First-principles data

We ran r2SCAN+U+rVV10 shifted to the HSE06 gap on Fr2VCl6 (space group I4/mmm) and found that its calculated optical absorption onset relative to E_g is 0.25 eV, its lowest photon energy with direct absorption coefficient α_dir ≥ 10 μm⁻¹ is 3.26 eV, its optical absorption coefficient for vertical transitions at a wavelength of 589 nm is 0.00 per μm and its ideal solar cell efficiency for a 0.5 μm thick absorber with direct absorption only is 6.2 %.

We ran r2SCAN shifted to the HSE06 gap on SrLaCuS3 (space group Pnma) and found that its calculated optical absorption onset relative to E_g is 0.26 eV, its lowest photon energy with direct absorption coefficient α_dir ≥ 10 μm⁻¹ is 3.30 eV, its optical absorption coefficient for vertical transitions at a wavelength of 589 nm is 0.14 per μm and its ideal solar cell efficiency for a 0.5 μm thick absorber with direct absorption only is 15.9 %.

When tetragonal AmO4Pa (space group P4/mmm) is calculated with r2SCAN shifted to the HSE06 gap, the calculated optical absorption onset relative to E_g is 0.47 eV, the lowest photon energy with direct absorption coefficient α_dir ≥ 10 μm⁻¹ is 3.07 eV, the optical absorption coefficient for vertical transitions at a wavelength of 589 nm is 0.00 per μm and the ideal solar cell efficiency for a 0.5 μm thick absorber with direct absorption only is 6.2 %.

We ran r2SCAN+rVV10 shifted to the HSE06 gap on orthorhombic Cs2LiMnS4 (space group Fddd) and found that its calculated optical absorption onset relative to E_g is 0.03 eV, its lowest photon energy with direct absorption coefficient α_dir ≥ 10 μm⁻¹ is 2.00 eV, its optical absorption coefficient for vertical transitions at a wavelength of 589 nm is 12 per μm and its ideal solar cell efficiency for a 0.5 μm thick absorber with direct absorption only is 24.0 %.

When triclinic AlO3V (space group P1) is calculated with r2SCAN+U shifted to the HSE06 gap, the calculated optical absorption onset relative to E_g is 0.65 eV, the lowest photon energy with direct absorption coefficient α_dir ≥ 10 μm⁻¹ is 3.07 eV, the optical absorption coefficient for vertical transitions at a wavelength of 589 nm is 0.00 per μm and the ideal solar cell efficiency for a 0.5 μm thick absorber with direct absorption only is 6.4 %.

When triclinic Cl6HW (space group P-1) is calculated with r2SCAN+U+rVV10 shifted to the HSE06 gap, the calculated optical absorption onset relative to E_g is 0.19 eV, the lowest photon energy with direct absorption coefficient α_dir ≥ 10 μm⁻¹ is 2.54 eV, the optical absorption coefficient for vertical transitions at a wavelength of 589 nm is 0.98 per μm and the ideal solar cell efficiency for a 0.5 μm thick absorber with direct absorption only is 22.6 %.

When Au2CdAt4 (space group I-42m) is calculated with r2SCAN+rVV10 shifted to the HSE06 gap, the calculated optical absorption onset relative to E_g is 0.03 eV, the lowest photon energy with direct absorption coefficient α_dir ≥ 10 μm⁻¹ is 2.37 eV, the optical absorption coefficient for vertical transitions at a wavelength of 589 nm is 8.2 per μm and the ideal solar cell efficiency for a 0.5 μm thick absorber with direct absorption only is 27.3 %.

When triclinic O24P6Sn2TiV3 (space group P1) is calculated with r2SCAN+U shifted to the HSE06 gap, the calculated optical absorption onset relative to E_g is 0.02 eV, the lowest photon energy with direct absorption coefficient α_dir ≥ 10 μm⁻¹ is 1.92 eV, the optical absorption coefficient for vertical transitions at a wavelength of 589 nm is 17 per μm and the ideal solar cell efficiency for a 0.5 μm thick absorber with direct absorption only is 14.1 %.

When tetragonal Mg6O8VZn (space group P4/mmm) is calculated with r2SCAN+U shifted to the HSE06 gap, the calculated optical absorption onset relative to E_g is 2.42 eV, the lowest photon energy with direct absorption coefficient α_dir ≥ 10 μm⁻¹ is 5.24 eV, the optical absorption coefficient for vertical transitions at a wavelength of 589 nm is 0.00 per μm and the ideal solar cell efficiency for a 0.5 μm thick absorber with direct absorption only is 1.1 %.

When KHgAuSe2 (space group P2/c) is calculated with r2SCAN+rVV10 shifted to the HSE06 gap, the calculated optical absorption onset relative to E_g is 0.63 eV, the lowest photon energy with direct absorption coefficient α_dir ≥ 10 μm⁻¹ is 2.82 eV, the optical absorption coefficient for vertical transitions at a wavelength of 589 nm is 0.00 per μm and the ideal solar cell efficiency for a 0.5 μm thick absorber with direct absorption only is 7.3 %.

We ran r2SCAN+U shifted to the HSE06 gap on orthorhombic Cr2Ni3O8 (space group C222_1) and found that its calculated optical absorption onset relative to E_g is 0.21 eV, its lowest photon energy with direct absorption coefficient α_dir ≥ 10 μm⁻¹ is 1.98 eV, its optical absorption coefficient for vertical transitions at a wavelength of 589 nm is 14 per μm and its ideal solar cell efficiency for a 0.5 μm thick absorber with direct absorption only is 17.9 %.

We ran r2SCAN shifted to the HSE06 gap on monoclinic ErLi2Se4Sm (space group P2/m) (remark: 4f levels left out) and found that its calculated optical absorption onset relative to E_g is 1.06 eV, its lowest photon energy with direct absorption coefficient α_dir ≥ 10 μm⁻¹ is 3.42 eV, its optical absorption coefficient for vertical transitions at a wavelength of 589 nm is 0.00 per μm and its ideal solar cell efficiency for a 0.5 μm thick absorber with direct absorption only is 3.1 %.

When orthorhombic I4SnTl2 (space group Cmmm) is calculated with r2SCAN+rVV10 shifted to the HSE06 gap, the calculated optical absorption onset relative to E_g is 0.62 eV, the lowest photon energy with direct absorption coefficient α_dir ≥ 10 μm⁻¹ is 3.38 eV, the optical absorption coefficient for vertical transitions at a wavelength of 589 nm is 0.00 per μm and the ideal solar cell efficiency for a 0.5 μm thick absorber with direct absorption only is 4.6 %.

We ran r2SCAN shifted to the HSE06 gap on monoclinic BaN3W (space group C2/m) and found that its calculated optical absorption onset relative to E_g is 0.06 eV, its lowest photon energy with direct absorption coefficient α_dir ≥ 10 μm⁻¹ is 2.42 eV, its optical absorption coefficient for vertical transitions at a wavelength of 589 nm is 1.8 per μm and its ideal solar cell efficiency for a 0.5 μm thick absorber with direct absorption only is 19.9 %.

We ran r2SCAN shifted to the HSE06 gap on monoclinic Ag2F7Hf (space group C2/c) and found that its calculated optical absorption onset relative to E_g is 0.18 eV and its lowest photon energy with direct absorption coefficient α_dir ≥ 10 μm⁻¹ is 0.97 eV.

We ran r2SCAN+rVV10 shifted to the HSE06 gap on Tl2PbIn2Cl6 (space group C2/m) and found that its calculated optical absorption onset relative to E_g is 0.45 eV, its lowest photon energy with direct absorption coefficient α_dir ≥ 10 μm⁻¹ is 3.42 eV, its optical absorption coefficient for vertical transitions at a wavelength of 589 nm is 0.00 per μm and its ideal solar cell efficiency for a 0.5 μm thick absorber with direct absorption only is 3.1 %.